Calculated properties

The (112̄0) surface plane of Zn₂Sc (#191) (film thickness 4.3 Å) was studied in hybrid DFT (HSE06), where its theoretical band gap equals 0.0 eV.
Within DFT (r2SCAN), NiGaO3 (P63/mmc) (-0.5% biaxial strain in the (11-20) plane) is found to have a theoretical band gap of 0.0 eV.
Experimentally, CoSe2 (phase not stated) has a band gap of 0 eV (a metal, no gap). Within hybrid DFT (HSE06), orthorhombic CoSe₂ (#58) is found to have a theoretical band gap of 0.0 eV.
Within DFT (r2SCAN), NbScSi (#139) is found to have a theoretical band gap of 0.0 eV.